With SOGGA11, we obtain for an Ag substitutional on Hf (Ag(Hf)) in Th3P4-type Hf3N4 (on 1 of 24 sublattice sites) a substitution energy of 9.81 eV. With r2SCAN meta-GGA, we obtain for rhombohedral ScY3Ca4Se8 [R-3m] a resistivity times mean free path along worst axis of 29.4 ×10⁻¹⁶ Ω m².